Simulation summary

According to PBE, CoFe (Pm-3m) has a total magnetic moment of 4.44 μB/formula unit.
At the r2SCAN level, L12 La3In (Pm-3m) shows a total magnetic moment of 0.95 μB per formula unit.
According to r2SCAN+U, Mn2EuO3 (P-3m1) has a net moment of 0.00 μB/formula unit.
According to r2SCAN, MoVLiO4 (Imma) has a total magnetic moment per formula unit of 0.00 μB.